Computed values

Formula & Space group & Method & Result \\
\hline
ZnBa$_2$N$_2$ & I4/mmm, #139 & r²SCAN & number of 5p electrons per barium atom in filled states 6.0; occupied Ba 5p band center relative to the valence band maximum -12.53 eV; number of 3d electrons per zinc atom in filled states 9.9; occupied Zn 3d band center relative to the valence band maximum -6.89 eV; number of 2p electrons per nitrogen atom in filled states 4.7; occupied N 2p band center relative to the valence band maximum -1.47 eV \\
Ga$_4$IrCo$_3$ & I4/mmm, #139 & r²SCAN & number of 3d electrons per cobalt atom in filled states 8.0; mean energy of the filled cobalt 3d states measured from the Fermi level -1.85 eV; number of 5d electrons per iridium atom in filled states 8.1; mean energy of the filled iridium 5d states measured from the Fermi level -3.39 eV; number of 4s electrons per gallium atom in filled states 1.0; mean energy of the filled gallium 4s states measured from the Fermi level -8.02 eV \\
BaCrTe3 & Pbcm & r2SCAN+rVV10 & number of 5p electrons per tellurium atom in filled states 4.7; mean energy of the filled tellurium 5p states measured from the Fermi level -2.78 eV \\
TiTa3Nb4 & P4/mmm & r²SCAN & number of 3d electrons per titanium atom in filled states 2.8; mean energy of the filled titanium 3d states measured from the Fermi level -1.21 eV; number of 5d electrons per tantalum atom in filled states 4.0; mean energy of the filled tantalum 5d states measured from the Fermi level -1.65 eV; number of 4d electrons per niobium atom in filled states 4.3; mean energy of the filled niobium 4d states measured from the Fermi level -1.68 eV \\